DFT results

* Hf5ZnSb3 (space group P6_3/mcm, no. 193): r2SCAN meta-GGA ε″ (interband, 0.5 eV) 58, ε″ (interband, 0.75 eV) 46, ε″ (interband, 1 eV) 38, ε″ (interband, 1.25 eV) 33, ε″ (interband, 1.5 eV) 29, ε″ (interband, 2 eV) 23
* Mg8Pt2Si (space group Immm): r2SCAN meta-GGA ε″ (interband, 3 eV) 12, ε″ (interband, 5 eV) 4.1
* La2Ni4P3 (space group I-4m2, no. 119): r2SCAN meta-GGA ε″ (interband, 0.5 eV) 16, ε″ (interband, 0.75 eV) 27, ε″ (interband, 1 eV) 32, ε″ (interband, 1.25 eV) 29, ε″ (interband, 1.5 eV) 20, ε″ (interband, 2 eV) 17
* CaAu2Zn3 (space group C2/m, no. 12): r2SCAN meta-GGA ε″ (interband, 3 eV) 5.6, ε″ (interband, 5 eV) 4.5
* Pd12Cu3Ag (space group P4/mmm, no. 123): r2SCAN meta-GGA ε″ (interband, 3 eV) 9.6, ε″ (interband, 5 eV) 5.3
* Sr5AgIn4 (space group P4/mmm, no. 123): r2SCAN meta-GGA ε″ (interband, 3 eV) 6.2, ε″ (interband, 5 eV) 4.0
* TiNi6Al5 (space group Immm): r2SCAN meta-GGA ε″ (interband, 3 eV) 11, ε″ (interband, 5 eV) 9.2
* tetragonal mercuric oxide: r2SCAN meta-GGA ε″ (interband, 3 eV) 5.1, ε″ (interband, 5 eV) 8.0
* Pd5AuIn3 (space group P6_3/mcm, no. 193): r2SCAN meta-GGA ε″ (interband, 0.5 eV) 90, ε″ (interband, 0.75 eV) 52, ε″ (interband, 1 eV) 34, ε″ (interband, 1.25 eV) 18, ε″ (interband, 1.5 eV) 12, ε″ (interband, 2 eV) 9.6
* Y2Ir3Zn (space group R-3m, no. 166): r2SCAN meta-GGA ε″ (interband, 0.5 eV) 77, ε″ (interband, 0.75 eV) 54, ε″ (interband, 1 eV) 49, ε″ (interband, 1.25 eV) 37, ε″ (interband, 1.5 eV) 28, ε″ (interband, 2 eV) 18
* Ag6In5Ga (space group Immm, no. 71): r2SCAN meta-GGA ε″ (interband, 0.5 eV) 62, ε″ (interband, 0.75 eV) 21, ε″ (interband, 1 eV) 14, ε″ (interband, 1.25 eV) 13, ε″ (interband, 1.5 eV) 14, ε″ (interband, 2 eV) 13
* Hf2PdSb3 (space group P-4m2, no. 115): r2SCAN meta-GGA ε″ (interband, 3 eV) 13, ε″ (interband, 5 eV) 13
* Ca4MgAu (space group C2/c): r2SCAN meta-GGA ε″ (interband, 0.5 eV) 95, ε″ (interband, 0.75 eV) 50, ε″ (interband, 1 eV) 27, ε″ (interband, 1.25 eV) 14, ε″ (interband, 1.5 eV) 9.6, ε″ (interband, 2 eV) 5.3
* CaCu3Ga2 (space group Cmcm, no. 63): r2SCAN meta-GGA ε″ (interband, 3 eV) 11, ε″ (interband, 5 eV) 5.6
* AgAu4Zn3 (space group I4/mmm, no. 139): r2SCAN meta-GGA ε″ (interband, 0.5 eV) 108, ε″ (interband, 0.75 eV) 72, ε″ (interband, 1 eV) 19, ε″ (interband, 1.25 eV) 9.6, ε″ (interband, 1.5 eV) 7.5, ε″ (interband, 2 eV) 8.3
* Ta2RhAu (space group I4/mmm, no. 139): r2SCAN meta-GGA ε″ (interband, 3 eV) 12, ε″ (interband, 5 eV) 10
* Sc2NbRu3 (space group Cmmm, no. 65): r2SCAN meta-GGA ε″ (interband, 0.5 eV) 20, ε″ (interband, 0.75 eV) 19, ε″ (interband, 1 eV) 10, ε″ (interband, 1.25 eV) 13, ε″ (interband, 1.5 eV) 23, ε″ (interband, 2 eV) 28
* AuIn (space group P63/mmc): r2SCAN meta-GGA ε″ (interband, 0.5 eV) 42, ε″ (interband, 0.75 eV) 43, ε″ (interband, 1 eV) 27, ε″ (interband, 1.25 eV) 19, ε″ (interband, 1.5 eV) 22, ε″ (interband, 2 eV) 18
* CaScIn2 (space group P4/mmm, no. 123): r2SCAN meta-GGA ε″ (interband, 3 eV) 11, ε″ (interband, 5 eV) 5.3
* NiRh6Ir5 (space group Cmmm): r2SCAN meta-GGA ε″ (interband, 3 eV) 17, ε″ (interband, 5 eV) 4.5
* YSc2Mg (space group P4/mmm): r2SCAN meta-GGA ε″ (interband, 0.5 eV) 42, ε″ (interband, 0.75 eV) 47, ε″ (interband, 1 eV) 30, ε″ (interband, 1.25 eV) 27, ε″ (interband, 1.5 eV) 21, ε″ (interband, 2 eV) 17
* V6RuIr (space group Amm2, no. 38): r2SCAN meta-GGA ε″ (interband, 3 eV) 27, ε″ (interband, 5 eV) 11
* Ni2IrPdAl4 (space group R-3m, no. 166): r2SCAN meta-GGA ε″ (interband, 0.5 eV) 71, ε″ (interband, 0.75 eV) 73, ε″ (interband, 1 eV) 43, ε″ (interband, 1.25 eV) 19, ε″ (interband, 1.5 eV) 12, ε″ (interband, 2 eV) 7.2
* Ni2Cu5Zn5 (space group C2/m, no. 12): r2SCAN meta-GGA ε″ (interband, 3 eV) 9.6, ε″ (interband, 5 eV) 7.3
* Ba3Au2In7 (space group R-3m, no. 166): r2SCAN meta-GGA ε″ (interband, 3 eV) 10, ε″ (interband, 5 eV) 4.1
* Y3IrAgAuIn3 (space group P-6, no. 174): r2SCAN meta-GGA ε″ (interband, 3 eV) 16, ε″ (interband, 5 eV) 5.9
* ScMg2Zr2 (space group I4/mmm, no. 139): r2SCAN meta-GGA ε″ (interband, 3 eV) 13, ε″ (interband, 5 eV) 4.1
* Ba2Au3In4Sb (space group P-4m2, no. 115): r2SCAN meta-GGA ε″ (interband, 0.5 eV) 64, ε″ (interband, 0.75 eV) 64, ε″ (interband, 1 eV) 44, ε″ (interband, 1.25 eV) 31, ε″ (interband, 1.5 eV) 22, ε″ (interband, 2 eV) 18
* Sc3RuZn8 (space group R3m, no. 160): r2SCAN meta-GGA ε″ (interband, 3 eV) 15, ε″ (interband, 5 eV) 11